Calculated properties

Compound & Space group & System & Method & Remark & Result \\
\hline
Cr₃Ge & Pm3̄n & - & DFT (r2SCAN) & - & lattice vibrational free energy at 50 K 40 meV atom⁻¹; lattice vibrational free energy at 100 K 38 meV atom⁻¹; lattice vibrational free energy at 200 K 26 meV atom⁻¹; lattice vibrational free energy at 298 K 3 meV atom⁻¹; lattice vibrational free energy at 600 K -108 meV atom⁻¹; lattice vibrational free energy at 1000 K -314 meV atom⁻¹ \\
Y₅CoIn₂ & Pbam & - & DFT (r2SCAN) & - & Drude plasma energy ħΩ_p 1.42 eV; root-mean-square Fermi velocity 2.01 ×10⁵ m/s; electrical resistivity times electron MFP 53.8 ×10⁻¹⁶ Ω m²; smallest principal plasma frequency 1.24 eV; maximum plasma frequency 1.56 eV; figure of merit ρλ along the optimal transport axis 46.8 ×10⁻¹⁶ Ω m² \\
Ag₄Se₂F & Cmcm & - & DFT (r2SCAN) & - & ε_2 at 0.5 eV excluding the intraband (Drude) term 1.3; ε_2 at 0.75 eV excluding the intraband (Drude) term 5.8; ε_2 at 1 eV excluding the intraband (Drude) term 7.7; ε_2 at 1.25 eV excluding the intraband (Drude) term 10; ε_2 at 1.5 eV excluding the intraband (Drude) term 5.5; ε_2 at 2 eV excluding the intraband (Drude) term 2.7 \\
Na₃Np₂TaN₆ & C2/m & - & DFT (r2SCAN) & - & cohesive energy of the solid 5.16 eV/atom; mass density 8.13 g cm⁻³; formation energy with SOC -1.136 eV/atom \\
alpha-rhodium sesquioxide & - & wavelength: 320 & hybrid DFT (HSE06) & - & refractive index n at 320 nm from the HSE06 band structure 3.31; birefringence Δn (λ = 320 nm, HSE06 bands) 0.139 \\
ZnAl4P2Se4 & C222 & - & DFT (r2SCAN) & - & net magnetic moment μ 0.0 μB per atom \\
Ag2CdSiSe4 & I-42m & self-trapped hole & r²SCAN+rVV10 & no self-trapped carrier was found & polaron binding energy 0.00 eV \\
CdZnSe₂ & Pmn2₁ & V_Se, at (0, 0.1, 0.61) on Wyckoff site 2a, growth optimized to form this defect & r²SCAN+rVV10 with HSE06 band edges & - & defect formation energy at the valence band maximum (q = +2) -0.07 eV; defect formation energy at the valence band maximum (q = +1) 0.91 eV; defect formation energy at the valence band maximum (q = 0) 0.97 eV; defect formation energy at the valence band maximum (q = -1) 3.26 eV; defect formation energy at the valence band maximum (q = -2) 5.50 eV \\
AuAsTe₄ & C2/m & 4.5 GPa & DFT (r2SCAN) & without LO-TO splitting & top zone-centre optical mode 167 1/cm \\
interface between crystalline MoTc and HfO₂ & - & - & r²SCAN with HSE06 band edges & a learned potential made the glass; doubtful & hole injection barrier 4.047 eV \\
sillimanite (Al₂SiO₅) & - & P_Si & r²SCAN with HSE06 band edges & - & full width at half maximum of the emission band at 300 K for hole capture at charge 0 1.19 eV \\
Lu₃Y₁₃O₂₄ & C2 & - & r²SCAN shifted to the HSE06 gap & - & absorption threshold for vertical transitions at α = 1 μm⁻¹ 5.70 eV; computed absorption edge offset above E_g 0.10 eV; absorption threshold for vertical transitions at α = 10 μm⁻¹ 6.48 eV; α at 589 nm (direct transitions only) 0.00 per μm; limiting efficiency of a 0.5-micrometre-thick solar cell based on the direct absorption spectrum 0.0 % \\